{"compound": "Zr3TiS8", "space_group": "R-3m", "method": "r²SCAN+rVV10", "mean on-site interatomic force constant (IFC) for Zr [N/m]": 175, "mean on-site interatomic force constant (IFC) for Ti [N/m]": 129, "mean on-site interatomic force constant (IFC) for S [N/m]": 127}
{"compound": "YAG (Y3Al5O12)", "space_group": "Ia-3d", "method": "DFT (r2SCAN)", "mean on-site interatomic force constant (IFC) for Y [N/m]": 252, "mean on-site interatomic force constant (IFC) for Al [N/m]": 388, "mean on-site interatomic force constant (IFC) for O [N/m]": 254}